Simulation summary

1. θ-Al$_{2}$O$_{3}$ (space group C2/m, monoclinic), ε_[010] = -0.5%, uniaxial: PET-OMAD-S (machine-learned potential) strain energy per atom 0.256 meV/atom, uniaxial stress σ (positive in tension) -1.762 GPa
2. 3C-SiC (space group F-43m), +0.5% biaxial strain in the (001) plane: PET-MAD-S 1.6 (machine-learned potential) strain energy per atom 0.631 meV/atom, average in-plane stress (tensile positive) 1.939 GPa
3. SrZn$_{2}$Sb$_{2}$ (space group P$\bar{3}$m1, trigonal), +4.5% equibiaxial strain in (0001): PET-OMAD-S (machine-learned potential) strain energy per atom 25.07 meV/atom, average in-plane stress (tensile positive) 3.136 GPa
4. zinc-blende Si$_{0.5}$Ge$_{0.5}$ (space group F$\bar{4}$3m, cubic), +1% equibiaxial strain in (001): Tersoff (force field) strain energy per atom 2.000 meV/atom, average in-plane stress (tensile positive) 1.490 GPa
5. Pt, -1.5% equibiaxial strain in (001): EAM (force field) strain energy per atom 2.068 meV/atom, average in-plane stress (tensile positive) -1.557 GPa
6. B2 ZrRu, (001) biaxial strain, ε$_{∥}$ = +3%, ε$_{⊥}$ = 0: PET-MAD-S 1.6 (machine-learned potential) strain energy per atom 34.68 meV/atom, average in-plane stress (tensile positive) 9.847 GPa
7. alpha-quartz SiO$_{2}$, (0001) biaxial strain, ε$_{∥}$ = +2%, ε$_{⊥}$ = 0: non-SCC DFTB (tight binding) strain energy per atom 2.231 meV/atom, average in-plane stress (tensile positive) 1.403 GPa
8. galena (PbS) (space group Fm-3m), +1.5% biaxial strain in the (001) plane: LAK strain energy per atom 4.843 meV/atom, average in-plane stress (tensile positive) 1.770 GPa
9. ZnO, (0001) biaxial strain, ε$_{∥}$ = +1%, ε$_{⊥}$ = 0: DFT-PBEsol strain energy per atom 1.435 meV/atom, average in-plane stress (tensile positive) 3.193 GPa
10. zinc-blende BeSe (space group F$\bar{4}$3m, cubic), (001) biaxial strain, ε$_{∥}$ = -2.25%, ε$_{⊥}$ = 0: GFN1-xTB (tight binding) strain energy per atom 11.86 meV/atom, average in-plane stress (tensile positive) -5.231 GPa
11. β-Li$_{3}$Sb, [111] axis strained by +1%, remaining dimensions unchanged: revTPSS strain energy per atom -0.199 meV/atom, uniaxial stress σ (positive in tension) 1.047 GPa
12. wurtzite InSb (space group P63mc), -1.5% biaxial strain in the (0001) plane: r2SCAN+rVV10 strain energy per atom 5.049 meV/atom, average in-plane stress (tensile positive) -1.565 GPa